Simulation summary

HgCd4Te5 (R3m), interstitial Zn | r2SCAN+rVV10 (remark: with one Hg atom pushed out of its site) | relaxation volume of one Zn interstitial 12.3 Å3